DFT results

Task: estimate the PET-OMAD-S+D3(BJ) (machine-learned potential) result for MgSe (magnesium selenide) (Cm).
Answer: volume of the unit cell 303.3 Å³ and number of atoms in the cell 12

Task: estimate the r2SCAN+rVV10 result for TiSi2O6 (C2).
Answer: volume of the unit cell (18 atoms) 247.1 Å³

Q: What does r2SCAN+U give for Fe2SrO6 (P-31m)?
A: The volume of the unit cell (9 atoms) is 111.7 Å³.

Task: estimate the r²SCAN result for Ga2PAs (P3m1).
Answer: volume of the unit cell (12 atoms) 257.6 Å³ and volume per atom 21.47 Å³

Task: estimate the HSE result for W2CuLaO8 (P-1).
Answer: volume of the unit cell (24 atoms) 328.8 Å³ and volume per atom 13.70 Å³

Task: estimate the GGA-PBE result for FePd3Pb2Sb2 (Cmc21).
Answer: volume of the unit cell (32 atoms) 674.9 Å³

Task: estimate the PET-OMat-S (machine-learned potential) result for SnIn2Au4Sb (Pmm2).
Answer: volume of the unit cell 179.9 Å³ and number of formula units Z 1

Task: estimate the r²SCAN result for Sc2Ba2O5 (Ima2).
Answer: volume of the unit cell 587.2 Å³ and number of formula units Z 4

Task: estimate the r2SCAN+rVV10 result for K4ZnPF3 (P63/mmc).
Answer: volume of the unit cell 367.0 Å³ and number of formula units Z 2

Q: What does PBE+D3(BJ) give for TaWS2Se2 (P3m1)?
A: The volume of the unit cell is 115.9 Å³ and the number of formula units Z is 1.

Task: estimate the GGA-PBEsol result for LiSbS (P21/m).
Answer: volume of the unit cell (6 atoms) 136.0 Å³

Task: estimate the PBE+D3(BJ) result for rhombohedral Sb2Se3 (R-3m).
Answer: volume of the unit cell (hexagonal axes) 392.1 Å³ and number of atoms in the cell 15

Task: estimate the r²SCAN result for BaBS3 (P1).
Answer: volume of the unit cell 257.8 Å³ and number of formula units Z 2

Q: What does r2SCANh give for RuHg6Ag16NaSi8O32 (C2)?
A: The volume of the unit cell is 1807 Å³ and the number of atoms in the cell is 128.

Task: estimate the r²SCAN result for Cu6AlSi (Pmm2).
Answer: volume of the unit cell (Z = 1) 95.12 Å³

Q: What does r2SCAN+D3(BJ)-ATM give for Mo2SSe3 (P-6m2)?
A: The volume of the unit cell is 240.9 Å³, the number of atoms in the cell is 12 and the volume per atom is 20.07 Å³.